We ran PET-OMAD-S+D3(BJ) (machine-learned potential) on rhombohedral diantimony triselenide and found that its unit-cell volume (hexagonal axes, Z = 3) is 372.3 Å³.
When Ba3Sb2Si2 (Immm) is calculated with PET-OMat-S (machine-learned potential), the unit-cell volume (Z = 2) is 487.8 Å³.
When La8Cu7VO24 (Pm-3m) is calculated with r2SCAN+U, the unit-cell volume is 460.4 Å³, the number of atoms in the cell is 40 and the volume per atom is 11.51 Å³.
When Ta2NbC3 (C2/m) is calculated with r2SCAN, the unit-cell volume (24 atoms) is 268.4 Å³.